When amorphous Zn76Mg24 oxide is calculated with r2SCAN+rVV10 (remark: a learned potential made the glass; this method failed its lab check; its conductivities tend to be low), the Allen-Feldman thermal conductivity (600 K) is 0.892 W/(m K).
We ran r2SCAN+rVV10 on amorphous Hf60Al19Zr16Ti5 oxide (remark: a learned potential made the glass; this method failed its lab check; its conductivities tend to be low) and found that its Allen-Feldman thermal conductivity (100 K) is 0.394 W/(m K), its Allen-Feldman thermal conductivity (150 K) is 0.559 W/(m K), its Allen-Feldman thermal conductivity (200 K) is 0.689 W/(m K), its Allen-Feldman thermal conductivity (250 K) is 0.786 W/(m K), its Allen-Feldman thermal conductivity (400 K) is 0.948 W/(m K) and its Allen-Feldman thermal conductivity (500 K) is 0.999 W/(m K).
When melt-quenched amorphous titanium bismuth oxide (Bi/(Ti+Bi) = 0.4) is calculated with r2SCAN+rVV10 (remark: a learned potential made the glass; this method failed its lab check; its conductivities tend to be low), the Allen-Feldman thermal conductivity (100 K) is 0.366 W/(m K), the Allen-Feldman thermal conductivity (150 K) is 0.531 W/(m K), the Allen-Feldman thermal conductivity (200 K) is 0.653 W/(m K), the Allen-Feldman thermal conductivity (250 K) is 0.740 W/(m K), the Allen-Feldman thermal conductivity (400 K) is 0.880 W/(m K) and the Allen-Feldman thermal conductivity (500 K) is 0.923 W/(m K).
We ran r2SCAN+rVV10 on melt-quenched amorphous SiYBON (30.2 at.% Si, 7.1 at.% Y, 2 at.% B, 34.7 at.% O and 26.1 at.% N) (remark: a learned potential made the glass; this method failed its lab check; its conductivities tend to be low) and found that its Allen-Feldman thermal conductivity (100 K) is 0.387 W/(m K), its Allen-Feldman thermal conductivity (150 K) is 0.572 W/(m K), its Allen-Feldman thermal conductivity (200 K) is 0.710 W/(m K), its Allen-Feldman thermal conductivity (250 K) is 0.813 W/(m K), its Allen-Feldman thermal conductivity (400 K) is 0.998 W/(m K) and its Allen-Feldman thermal conductivity (500 K) is 1.06 W/(m K).
We ran r2SCAN+rVV10 on melt-quenched amorphous (Zr0.89Hf0.11)O2 (remark: a learned potential made the glass; this method failed its lab check; its conductivities tend to be low) and found that its Allen-Feldman thermal conductivity (600 K) is 1.20 W/(m K).
We ran r2SCAN+rVV10 on amorphous In9Se91 (remark: a learned potential made the glass; this method failed its lab check; its conductivities tend to be low) and found that its Allen-Feldman thermal conductivity (600 K) is 0.137 W/(m K).
We ran r2SCAN+rVV10 on melt-quenched amorphous C-Si-H-O (24 at.% Si, 19 at.% H and 5 at.% O, balance C, ρ = 2.405 g/cm³) (remark: a learned potential made the glass; this method failed its lab check; its conductivities tend to be low) and found that its Allen-Feldman thermal conductivity (600 K) is 1.12 W/(m K).
When melt-quenched amorphous Se-Ge-Te-Sb (24 at.% Ge, 21 at.% Te and 15 at.% Sb, balance Se) is calculated with r2SCAN+rVV10 (remark: a learned potential made the glass; this method failed its lab check; its conductivities tend to be low), the Allen-Feldman thermal conductivity (600 K) is 0.145 W/(m K).
We ran r2SCAN+rVV10 on amorphous Sn15Te78Se7 (remark: a learned potential made the glass; this method failed its lab check; its conductivities tend to be low) and found that its Allen-Feldman thermal conductivity (600 K) is 0.145 W/(m K).
We ran r2SCAN+rVV10 on melt-quenched amorphous B0.708N0.292:H (28 at.% H, ρ = 2.017 g/cm³) (remark: a learned potential made the glass; this method failed its lab check; its conductivities tend to be low) and found that its Allen-Feldman thermal conductivity (600 K) is 1.56 W/(m K).
When melt-quenched amorphous aluminum silicon phosphorus oxide (Si/(Al+Si+P) = 0.43, P/(Al+Si+P) = 0.12) is calculated with r2SCAN+rVV10 (remark: a learned potential made the glass; this method failed its lab check; its conductivities tend to be low), the Allen-Feldman thermal conductivity (100 K) is 0.449 W/(m K), the Allen-Feldman thermal conductivity (150 K) is 0.644 W/(m K), the Allen-Feldman thermal conductivity (200 K) is 0.784 W/(m K), the Allen-Feldman thermal conductivity (250 K) is 0.885 W/(m K), the Allen-Feldman thermal conductivity (400 K) is 1.06 W/(m K) and the Allen-Feldman thermal conductivity (500 K) is 1.12 W/(m K).
When melt-quenched amorphous titanium germanium tantalum oxide (Ge/(Ti+Ge+Ta) = 0.33, Ta/(Ti+Ge+Ta) = 0.29) is calculated with r2SCAN+rVV10 (remark: a learned potential made the glass; this method failed its lab check; its conductivities tend to be low), the Allen-Feldman thermal conductivity (100 K) is 0.383 W/(m K), the Allen-Feldman thermal conductivity (150 K) is 0.514 W/(m K), the Allen-Feldman thermal conductivity (200 K) is 0.606 W/(m K), the Allen-Feldman thermal conductivity (250 K) is 0.673 W/(m K), the Allen-Feldman thermal conductivity (400 K) is 0.790 W/(m K) and the Allen-Feldman thermal conductivity (500 K) is 0.831 W/(m K).
When melt-quenched amorphous B0.333C0.667:H (10 at.% H, ρ = 1.807 g/cm³) is calculated with r2SCAN+rVV10 (remark: a learned potential made the glass; this method failed its lab check; its conductivities tend to be low), the Allen-Feldman thermal conductivity (100 K) is 0.393 W/(m K), the Allen-Feldman thermal conductivity (150 K) is 0.673 W/(m K), the Allen-Feldman thermal conductivity (200 K) is 0.940 W/(m K), the Allen-Feldman thermal conductivity (250 K) is 1.17 W/(m K), the Allen-Feldman thermal conductivity (400 K) is 1.64 W/(m K) and the Allen-Feldman thermal conductivity (500 K) is 1.82 W/(m K).
When melt-quenched amorphous titanium niobium bismuth oxide (Nb/(Ti+Nb+Bi) = 0.26, Bi/(Ti+Nb+Bi) = 0.2) is calculated with r2SCAN+rVV10 (remark: a learned potential made the glass; this method failed its lab check; its conductivities tend to be low), the Allen-Feldman thermal conductivity (100 K) is 0.397 W/(m K), the Allen-Feldman thermal conductivity (150 K) is 0.573 W/(m K), the Allen-Feldman thermal conductivity (200 K) is 0.702 W/(m K), the Allen-Feldman thermal conductivity (250 K) is 0.796 W/(m K), the Allen-Feldman thermal conductivity (400 K) is 0.951 W/(m K) and the Allen-Feldman thermal conductivity (500 K) is 1.00 W/(m K).
We ran r2SCAN+rVV10 on melt-quenched amorphous Ge-Se-Te-In (27 at.% Se, 18 at.% Te and 11 at.% In, balance Ge) (remark: a learned potential made the glass; this method failed its lab check; its conductivities tend to be low) and found that its Allen-Feldman thermal conductivity (600 K) is 0.197 W/(m K).
We ran r2SCAN+rVV10 on melt-quenched amorphous Sb-Te-Se (29 at.% Te and 23 at.% Se, balance Sb) (remark: a learned potential made the glass; this method failed its lab check; its conductivities tend to be low) and found that its Allen-Feldman thermal conductivity (100 K) is 0.159 W/(m K), its Allen-Feldman thermal conductivity (150 K) is 0.167 W/(m K), its Allen-Feldman thermal conductivity (200 K) is 0.170 W/(m K), its Allen-Feldman thermal conductivity (250 K) is 0.171 W/(m K), its Allen-Feldman thermal conductivity (400 K) is 0.173 W/(m K) and its Allen-Feldman thermal conductivity (500 K) is 0.173 W/(m K).
We ran r2SCAN+rVV10 on melt-quenched amorphous S-Te-As (45 at.% Te and 5 at.% As, balance S) (remark: a learned potential made the glass; this method failed its lab check; its conductivities tend to be low) and found that its Allen-Feldman thermal conductivity (100 K) is 0.133 W/(m K), its Allen-Feldman thermal conductivity (150 K) is 0.139 W/(m K), its Allen-Feldman thermal conductivity (200 K) is 0.142 W/(m K), its Allen-Feldman thermal conductivity (250 K) is 0.143 W/(m K), its Allen-Feldman thermal conductivity (400 K) is 0.145 W/(m K) and its Allen-Feldman thermal conductivity (500 K) is 0.145 W/(m K).
We ran r2SCAN+rVV10 on amorphous C80Si20 at 3.101 g/cm³ (remark: a learned potential made the glass; the glass is under strong stress; this method failed its lab check; its conductivities tend to be low) and found that its Allen-Feldman thermal conductivity (100 K) is 0.426 W/(m K), its Allen-Feldman thermal conductivity (150 K) is 0.744 W/(m K), its Allen-Feldman thermal conductivity (200 K) is 1.02 W/(m K), its Allen-Feldman thermal conductivity (250 K) is 1.25 W/(m K), its Allen-Feldman thermal conductivity (400 K) is 1.70 W/(m K) and its Allen-Feldman thermal conductivity (500 K) is 1.87 W/(m K).
We ran r2SCAN+rVV10 on melt-quenched amorphous Se-Sb-S (17 at.% Sb and 10 at.% S, balance Se) (remark: a learned potential made the glass; this method failed its lab check; its conductivities tend to be low) and found that its Allen-Feldman thermal conductivity (100 K) is 0.126 W/(m K), its Allen-Feldman thermal conductivity (150 K) is 0.132 W/(m K), its Allen-Feldman thermal conductivity (200 K) is 0.134 W/(m K), its Allen-Feldman thermal conductivity (250 K) is 0.135 W/(m K), its Allen-Feldman thermal conductivity (400 K) is 0.137 W/(m K) and its Allen-Feldman thermal conductivity (500 K) is 0.137 W/(m K).
When amorphous Si77B12Zr11 oxide is calculated with r2SCAN+rVV10 (remark: a learned potential made the glass; this method failed its lab check; its conductivities tend to be low), the Allen-Feldman thermal conductivity (600 K) is 0.981 W/(m K).
When melt-quenched amorphous Se-Te-Ge (32 at.% Te and 13 at.% Ge, balance Se) is calculated with r2SCAN+rVV10 (remark: a learned potential made the glass; this method failed its lab check; its conductivities tend to be low), the Allen-Feldman thermal conductivity (600 K) is 0.132 W/(m K).
When melt-quenched amorphous SiC4.529N0.353 (ρ = 2.705 g/cm³) is calculated with r2SCAN+rVV10 (remark: a learned potential made the glass; the alloy has partly unmixed; this method failed its lab check; its conductivities tend to be low), the Allen-Feldman thermal conductivity (100 K) is 0.442 W/(m K), the Allen-Feldman thermal conductivity (150 K) is 0.758 W/(m K), the Allen-Feldman thermal conductivity (200 K) is 1.04 W/(m K), the Allen-Feldman thermal conductivity (250 K) is 1.26 W/(m K), the Allen-Feldman thermal conductivity (400 K) is 1.70 W/(m K) and the Allen-Feldman thermal conductivity (500 K) is 1.87 W/(m K).
We ran r2SCAN+rVV10 on melt-quenched amorphous HfAlON (20.3 at.% Hf, 18 at.% Al, 49.3 at.% O and 12.3 at.% N) (remark: a learned potential made the glass; this method failed its lab check; its conductivities tend to be low) and found that its Allen-Feldman thermal conductivity (100 K) is 0.363 W/(m K), its Allen-Feldman thermal conductivity (150 K) is 0.530 W/(m K), its Allen-Feldman thermal conductivity (200 K) is 0.666 W/(m K), its Allen-Feldman thermal conductivity (250 K) is 0.770 W/(m K), its Allen-Feldman thermal conductivity (400 K) is 0.948 W/(m K) and its Allen-Feldman thermal conductivity (500 K) is 1.01 W/(m K).
When amorphous Sb27Se38Te35 is calculated with r2SCAN+rVV10 (remark: a learned potential made the glass; this method failed its lab check; its conductivities tend to be low), the Allen-Feldman thermal conductivity (600 K) is 0.165 W/(m K).